| crystal | space group | functional | ratio of the lowest phonon gap's upper edge to its lower (1 if there is no gap) by r2SCAN | zero-point energy by r2SCAN [meV per atom] | vibrational entropy at 298 K by r2SCAN [J/(mol K)] |
|---|---|---|---|---|---|
| Sc2PbS | R-3m | r2SCAN, harmonic | 1.43 | 34.4 | 136.4 |